{"formula": "orthorhombic Sn2SeS", "sg": "No. 26", "case": "temperature: 900, bands: hse06, carriers: electrons, doping: 19", "xc": "strained cells' stresses (r²SCAN+rVV10)", "P-wave modulus M as provided to AMSET [GPa]": 59}
{"formula": "monoclinic Sn4TeSe3", "sg": "No. 6", "case": "temperature: 900, bands: hse06, carriers: electrons, doping: 19", "xc": "strained cells' stresses (r²SCAN+rVV10)", "P-wave modulus M as provided to AMSET [GPa]": 54}
{"formula": "inverse spinel Zn2SnO4", "sg": "No. 74", "xc": "strained cells' stresses (r²SCAN+rVV10)", "P-wave modulus M as provided to AMSET [GPa]": 255}